{"compound": "trigonal ZrAl4C4", "space_group": "P-3m1", "method": "r2SCAN+rVV10", "highest plasma frequency of any direction [eV]": 0.90, "difference between the highest and the lowest plasma frequency [eV]": 0.48}
{"compound": "triclinic BaSrSbO4", "space_group": "P1", "method": "r2SCAN+rVV10", "density [g/cm³]": 5.90, "energy above competing phases [meV/atom]": 118, "cohesive energy [eV/atom]": 5.09}
{"compound": "orthorhombic Fe4Ni3", "space_group": "Immm", "system": "-3.6% biaxial strain in (001), no Poisson relaxation", "method": "GGA-PBEsol", "density of states within about 0.2 eV of the Fermi level [states/eV per atom]": 0.874, "spin polarisation near the Fermi level [%]": -4.00, "largest spin moment on one atom [μB]": 2.346, "energy relative to the unstrained cell [meV/atom]": 49.35, "mean in-plane stress, positive in tension [GPa]": -21.39}
{"compound": "trigonal Mn3O8", "space_group": "P-3", "method": "r2SCAN+U", "volume [Å³ per atom]": 13}
{"compound": "hexagonal BaYbIn2Sn2", "space_group": "P-6m2", "method": "r²SCAN", "formation energy [eV per atom]": -0.6}
{"compound": "Ga4SnS4", "space_group": "Pa-3", "method": "HSE", "calculated band gap [eV]": 2.8}
{"compound": "hexagonal actinium nitride (AcN)", "space_group": "P6_3mc", "method": "PBEsol+SOC", "density of states within about 0.2 eV of the Fermi level [states/eV per atom]": 0.082}
{"compound": "orthorhombic KPbBi", "space_group": "Pnma", "method": "r2SCAN+rVV10", "magnetic moment [μB per atom]": 0.0}